According to r²SCAN+U, quadruple perovskite SmCu3Mn4O12 in Im-3 has an enthalpy of formation of -1.9 eV atom⁻¹.

According to r²SCAN+rVV10, triclinic C16H15N3O3S in P-1 has an enthalpy of formation of -0.1 eV atom⁻¹.

At the r²SCAN+D3 level, cubic Be2C in Fm-3m shows an enthalpy of formation of -0.3 eV atom⁻¹. Measurements on it find a formation enthalpy of -28 kcal/mol (298 K).

At the HSE06 level, tetragonal CuCd2BSe4 in I-4 shows an enthalpy of formation of -0.5 eV atom⁻¹.

According to r2SCAN, Ni9GaSi2 in P4/mmm has an enthalpy of formation of -0.4 eV atom⁻¹.

According to r2SCAN, orthorhombic La2Zn3Al in Imm2 has an enthalpy of formation of -0.4 eV atom⁻¹.

At the r2SCAN level, K2NaScO3 in Cmme shows an enthalpy of formation of -2.3 eV atom⁻¹.

At the SOGGA level, orthorhombic VRuPtAu in Pmmm shows an enthalpy of formation of -0.1 eV atom⁻¹.

At the r2SCAN level, hexagonal WOs3 in P-6m2 shows an enthalpy of formation of 0.1 eV atom⁻¹.

At the r²SCAN+SOC level, MgHgSe2 in Pmn21 shows an enthalpy of formation of -0.9 eV atom⁻¹.

At the vdW-DF-cx level, monoclinic AgCu2Sn4 in C2/m (remark: doubtful: it includes the strain energy of another functional's geometry) shows an enthalpy of formation of 0.0 eV atom⁻¹.

According to PBEsol, tetragonal MnAg4ZnAl2 in P4/mmm has an enthalpy of formation of 0.0 eV atom⁻¹.

At the r2SCAN level, trigonal Rh5Te8 in P-3m1 shows an enthalpy of formation of -0.4 eV atom⁻¹.

At the r²SCAN+rVV10 level, Sn2OBr2 in C2/m shows an enthalpy of formation of -1.1 eV atom⁻¹.

According to r²SCAN+rVV10, tetragonal AgCuInGaSe4 in I-4 has an enthalpy of formation of -0.5 eV atom⁻¹.

At the HSE06 level, NdBi2CuO4Cl2 in I-4m2 shows an enthalpy of formation of -1.7 eV atom⁻¹.